First-principles data

r2SCAN gives Na5BiO5 (C2/m) a cell volume of 302.1 Å³, a number of atoms in the cell of 22 and a volume per atom of 13.73 Å³.
PBEsol gives Cu3S2 (R-3m) a cell volume (hexagonal axes, 30 atoms) of 453.6 Å³.
GAM predicts that Ba2OTe (P4/nmm) has a cell volume (Z = 2) of 274.3 Å³.
r2SCAN+rVV10 predicts that half-Heusler LuNiBi has a cell volume of 252.6 Å³ and a number of formula units Z of 4.
PBE+D3(BJ) gives tin(IV) oxide (SnO2) (P6222) a cell volume of 205.7 Å³ and a number of atoms in the cell of 9.
r2SCAN predicts that Ti3CrRu8GaGe3 (Pm-3m) has a cell volume (Z = 1) of 218.7 Å³.
PET-OMat-S (machine-learned potential) predicts that MnRhP (Pnma) has a cell volume of 157.8 Å³ and a number of atoms in the cell of 12.
PET-OMAD-S (machine-learned potential) predicts that Ti3Hf3N8 (Imm2) has a cell volume (28 atoms) of 330.7 Å³ and a volume per atom of 11.81 Å³.
PBEsol predicts that V3Si4As2 (C222) has a cell volume of 237.0 Å³ and a number of atoms in the cell of 18.
PET-OMat-S (machine-learned potential) gives MgCu2GeTe4 (I-42m) a cell volume of 466.5 Å³ and a number of atoms in the cell of 16.
r2SCAN predicts that NiIr8 (I4/mmm) has a cell volume of 249.7 Å³, a number of atoms in the cell of 18 and a volume per atom of 13.87 Å³.
OFR2 predicts that ScAg4Al (F-43m) has a cell volume of 434.8 Å³ and a number of formula units Z of 4.
LDA gives BaMg2 (P63/mmc) a cell volume (Z = 4) of 370.8 Å³.
SevenNet-0 (machine-learned potential) gives Mn2Co8Al5In (P2/m) a cell volume (16 atoms) of 192.6 Å³ and a volume per atom of 12.04 Å³.
r2SCAN gives SrIn2Sn2 (I4/mmm) a cell volume (Z = 2) of 307.9 Å³.
HSE06 predicts that SrY2Se4 (P2/m) has a cell volume of 212.1 Å³, a number of formula units Z of 1 and a volume per atom of 30.30 Å³.
r2SCAN gives La3Bi3Te2 (I4/mmm) a cell volume of 554.1 Å³ and a number of atoms in the cell of 16.
LDA predicts that CdI2-type stannic selenide has a cell volume of 73.96 Å³ and a number of atoms in the cell of 3.
r2SCAN+rVV10 gives Ga2Se3 (P3m1) a cell volume (Z = 1) of 117.2 Å³ and a volume per atom of 23.44 Å³.
r2SCAN gives Co3OsO8 (Immm) a cell volume (Z = 2) of 218.2 Å³ and a volume per atom of 9.090 Å³.
PET-OMAD-S (machine-learned potential) predicts that Ag (Fm-3m) has a cell volume (4 atoms) of 66.40 Å³.
PBEsol predicts that cadmium silicon diphosphide chalcopyrite has a cell volume (Z = 4) of 334.5 Å³.
PBEsol predicts that CdLiBi (P4/nmm) has a cell volume of 136.8 Å³, a number of atoms in the cell of 6 and a volume per atom of 22.81 Å³.
r2SCAN predicts that Ti8Nb (C2/m) has a cell volume (18 atoms) of 314.6 Å³.
HSE06 predicts that EuLiSF (P4/nmm) has a cell volume (8 atoms) of 139.2 Å³.
PBE predicts that PbB2C2 (I4/mcm) has a cell volume of 249.8 Å³ and a number of formula units Z of 4.
PBEsol gives YNaSn2S4 (P2/m) a cell volume of 183.6 Å³ and a number of atoms in the cell of 8.
MACE-MPA-0 (machine-learned potential) predicts that BaLi2GeSe4 (I-42m) has a cell volume of 421.1 Å³ and a number of formula units Z of 2.
r2SCAN+SOC predicts that Zn3PtGa4 (P4/mmm) has a cell volume (Z = 1) of 125.5 Å³ and a volume per atom of 15.69 Å³.
PBEsol gives Y2Sc3N5 (C2/m) a cell volume of 249.5 Å³ and a number of formula units Z of 2.
r2SCAN+D3 gives gold monoselenide (AuSe) (C2/m) a cell volume of 188.5 Å³ and a number of formula units Z of 4.
r2SCAN gives NaScP2S6 (Fdd2) a cell volume (80 atoms) of 2029 Å³.